At the r2SCAN+SOC level, holes in In2F3 (indium fluoride) in C2/m shows a peak thermoelectric power factor per relaxation time at room temperature of 7.0 ×10¹⁰ W/(m K² s), a peak thermoelectric power factor per relaxation time at 600 K of 17 ×10¹⁰ W/(m K² s) and a peak thermoelectric power factor per relaxation time at 900 K of 26 ×10¹⁰ W/(m K² s).